Calculated properties

Q: What does r2SCAN+rVV10 with HSE06 band edges give for I4/mmm Ca4Bi2O(001) on Pnna GeAsSe(001)?
A: The valence offset (film less substrate) is 2.59 eV and the conduction offset (film less substrate) is 1.24 eV.

Task: estimate the r2SCAN+rVV10 with HSE06 band edges result for tetragonal BaTiO3(100) covered by cubic BaZrO3(110).
Answer: valence offset (film less substrate) 0.0925 eV and conduction offset (film less substrate) 1.49 eV

Task: estimate the r2SCAN+rVV10 with HSE06 band edges result for tetragonal AlInAs2(112) [zincblende (110)] covered by cubic CdTe(110).
Answer: valence offset (film less substrate) -0.22 eV and conduction offset (film less substrate) -0.33 eV

Q: What does r2SCAN+rVV10 with HSE06 band edges give for tetragonal SrS2(100) covered by tetragonal Ag2ZnSnS4(110)?
A: The valence offset (film less substrate) is -0.938 eV and the conduction offset (film less substrate) is -1.99 eV.

Q: What does r2SCAN+rVV10 with HSE06 band edges give for R-3m CuAlO2(01-12) on P-3m1 Ba3MgNb2O9(10-12)?
A: The valence offset (film less substrate) is 2.21 eV and the conduction offset (film less substrate) is 1.45 eV.

Task: estimate the r2SCAN+rVV10 with HSE06 band edges result for Cmce Ba5Sb4(100) on F-43m YNiBi(100).
Answer: valence offset (film less substrate) -0.50 eV and conduction offset (film less substrate) 0.00 eV

Q: What does r2SCAN+rVV10 with HSE06 band edges give for cubic GaAs(100) covered by monoclinic Gd3BiO3(100), coincidence cell 2 (remark: 4f levels left out)?
A: The valence offset (film less substrate) is 1.16 eV and the conduction offset (film less substrate) is 0.471 eV.

Task: estimate the r2SCAN+rVV10 with HSE06 band edges result for tetragonal Sr4As2O(001) covered by cubic BaSnO3(100).
Answer: valence offset (film less substrate) -3.02 eV and conduction offset (film less substrate) -2.18 eV

Task: estimate the r2SCAN+rVV10 with HSE06 band edges result for tetragonal AgAlSe2(110) covered by tetragonal AgInS2(110), coincidence cell 3 (remark: this method missed its lab check).
Answer: valence offset (film less substrate) -0.15 eV and conduction offset (film less substrate) -1.01 eV

Q: What does r2SCAN+rVV10 with HSE06 band edges give for orthorhombic BeSiN2(010) covered by monoclinic MgMoO4(010)?
A: The valence offset (film less substrate) is -1.08 eV and the conduction offset (film less substrate) is -2.47 eV.

Task: estimate the r2SCAN+rVV10 with HSE06 band edges result for cubic AlP(110) covered by cubic LiF(100), coincidence cell 2.
Answer: valence offset (film less substrate) -5.66 eV and conduction offset (film less substrate) 3.93 eV

Task: estimate the r2SCAN+rVV10 with HSE06 band edges result for monoclinic BiSe2(100) covered by cubic RbH(100).
Answer: valence offset (film less substrate) -0.0347 eV and conduction offset (film less substrate) 2.92 eV

Q: What does r2SCAN+rVV10 with HSE06 band edges give for orthorhombic TlF3(101) covered by trigonal SnSe2(0001)?
A: The valence offset (film less substrate) is 3.03 eV and the conduction offset (film less substrate) is 1.06 eV.

Task: estimate the r2SCAN+rVV10 with HSE06 band edges result for trigonal La2O3(0001) covered by cubic C(111).
Answer: valence offset (film less substrate) 2.53 eV and conduction offset (film less substrate) 2.56 eV

Q: What does r2SCAN+rVV10 with HSE06 band edges give for Fm-3m NaF(100) on Fm-3m BaS(100)?
A: The valence offset (film less substrate) is -4.09 eV and the conduction offset (film less substrate) is 1.68 eV.

Q: What does r2SCAN+rVV10 with HSE06 band edges give for cubic GaP(110) covered by tetragonal ZnSiAs2(110) (remark: not checked against measurements)?
A: The valence offset (film less substrate) is 0.38 eV and the conduction offset (film less substrate) is -0.14 eV.